Simulation summary

With r²SCAN, we obtain for FeCu₂S₃ [Imm2, no. 44] a B0 of 84 GPa.
With r²SCAN+U, we obtain for NiCu₃F₆ [C2/m, no. 12] an electric field gradient (EFG) Vzz at nickel nuclei of -2.60 ×10²¹ V/m², a ηQ(Ni) of 0.04, a magnitude of CQ(Ni) of 10.2 MHz and a highest-frequency Ni NQR line of 5.09 MHz.